Simulation summary

formula, space group, functional, result
C9H6FNO3Te, P-1, r2SCAN+D3(BJ)-ATM, conventional cell volume (42 atoms) 459.7 Å³; volume per atom 10.95 Å³
HfMn6Ga4Al2, Immm, PBE, conventional cell volume 362.4 Å³; number of atoms in the cell 26; volume per atom 13.94 Å³
Ba3CoGaO6, R-3c, PBE+U, conventional cell volume (hexagonal axes) 973.5 Å³; number of formula units Z 6; volume per atom 14.75 Å³
La2Rh5Cu5, Cmmm, r2SCAN, conventional cell volume (Z = 2) 389.5 Å³
Al7Ge2Si7, P3m1, r2SCAN, conventional cell volume 357.0 Å³; number of atoms in the cell 16
Ta, Fd-3m, OFR2, conventional cell volume 440.3 Å³; number of atoms in the cell 24
RbNaH3, Pm-3m, BEEF-vdW, conventional cell volume 96.45 Å³; number of atoms in the cell 5
TaV2W3, P4/mmm, r2SCAN, conventional cell volume (Z = 1) 91.47 Å³
uranium diarsenide, P4/nmm, r2SCAN+rVV10, conventional cell volume 129.4 Å³; number of formula units Z 2
cadmium telluride, -, PBE+D3(BJ), conventional cell volume (8 atoms) 280.8 Å³
Zr3AlC2 MAX phase, P63/mmc, PBEsol, conventional cell volume 187.6 Å³; number of atoms in the cell 12; volume per atom 15.63 Å³
BaMgGa3, F222, MACE-MPA-0 (machine-learned potential), conventional cell volume 487.5 Å³; number of atoms in the cell 20